Computed values

| Crystal | Symmetry | Functional | Remark | Result |
|---|---|---|---|---|
| TiNb7 | I4/mmm | r²SCAN | - | cell volume 286.4 Å³; number of atoms in the cell 16 |
| TiSiS | P4/nmm | r2SCAN+rVV10 | - | cell volume 88.62 Å³; number of formula units Z 2 |
| Ga4SbAs3 | P-43m | GGA-PBEsol | - | cell volume 193.0 Å³; number of atoms in the cell 8 |
| C18H18N2S2 | Cc | r2SCAN+rVV10 | - | cell volume 1574 Å³; number of atoms in the cell 160; volume per atom 9.840 Å³ |
| BaCu3NbO5 | P-1 | r²SCAN | - | cell volume 849.6 Å³; number of formula units Z 6; volume per atom 14.16 Å³ |
| RuPdZn6 | Fm-3m | r²SCAN | - | cell volume (Z = 4) 435.8 Å³ |
| Ga5Sb3N6As2 | P3m1 | r²SCAN | doubtful: this method may have relaxed the cell to another structure than the given one | cell volume (Z = 1) 279.6 Å³ |
| Sc10CoNi | P-1 | r²SCAN | - | cell volume 260.5 Å³; number of formula units Z 1 |
| Zn2AsN3 | Cmc21 | DFT-LDA | - | cell volume (Z = 4) 269.1 Å³ |
| Y5Pt4 | C2/m | PET-OMAD-S (machine-learned potential) | - | cell volume (18 atoms) 420.3 Å³; volume per atom 23.35 Å³ |
| Sr2InGa | P4/mmm | r²SCAN | - | cell volume 127.0 Å³; number of atoms in the cell 4 |
| Y2ScInN4 | Cmmm | HSE | - | cell volume 212.7 Å³; number of atoms in the cell 16 |
| Cu2ZnGeSe4 | I-4 | PET-OMAD-S (machine-learned potential) | - | cell volume 342.0 Å³; number of atoms in the cell 16; volume per atom 21.37 Å³ |
| SrGe2 | R-3m | r²SCAN | - | cell volume (hexagonal axes, Z = 6) 467.9 Å³ |
| KRhTe2 | P-3m1 | r²SCAN | - | cell volume (4 atoms) 112.9 Å³ |
| Fe2CoNiPd4P4 | I-42m | HSE | - | cell volume (Z = 2) 294.8 Å³ |
| PtPdSi | C2/m | MACE-MPA-0 (machine-learned potential) | doubtful | cell volume (Z = 4) 187.8 Å³ |
| Ti2V2Si3Ge | Pmm2 | PET-MAD-S 1.6 (machine-learned potential) | - | cell volume 113.9 Å³; number of formula units Z 1 |
| Rb2CaSe2O8 | R-3m | SevenNet-l3i5 (machine-learned potential) | - | cell volume (hexagonal axes, Z = 3) 643.5 Å³ |
| Mg4Nb2O9 | P-3c1 | HSE | - | cell volume 320.9 Å³; number of atoms in the cell 30 |
| double perovskite Ba2YIrO6 | - | r²SCAN | - | cell volume 583.2 Å³; number of atoms in the cell 40 |
| BaP2TeS8 | R-3 | r²SCAN | - | cell volume (hexagonal axes) 853.6 Å³; number of formula units Z 3 |
| YCo2Si2 | I4/mmm | PET-OMAD-S (machine-learned potential) | - | cell volume (Z = 2) 141.9 Å³ |
| Ag8Al | I4/mmm | HSE | - | cell volume 313.1 Å³; number of formula units Z 2 |
| BaF2 | P4/nmm | r2SCAN+D3(BJ)-ATM+SOC | - | cell volume 107.5 Å³; number of atoms in the cell 6; volume per atom 17.92 Å³ |
| GeSn3S7Te | R3m | GGA-PBE | - | cell volume (hexagonal axes) 893.8 Å³; number of formula units Z 3 |
| LaBi3O6 | Ia-3 | r2SCAN+rVV10 | - | cell volume 1382 Å³; number of atoms in the cell 80 |
| Ga6N5P | R3 | HSE | - | cell volume (hexagonal axes, 36 atoms) 455.7 Å³; volume per atom 12.66 Å³ |
| Eu3Sb4S9 | Pnma | B3LYP | it relaxed far from the starting structure | cell volume 1741 Å³; number of atoms in the cell 64; volume per atom 27.20 Å³ |
| Na2TaNbO6 | C2 | MACE-MPA-0 (machine-learned potential) | - | cell volume 282.0 Å³; number of formula units Z 2; volume per atom 14.10 Å³ |
| Mn4FeB5 | Pnma | r²SCAN | - | cell volume 330.4 Å³; number of formula units Z 4; volume per atom 8.260 Å³ |
| Sb4Se3Te3 | P2/m | rev-vdW-DF2 | - | cell volume 308.8 Å³; number of formula units Z 1 |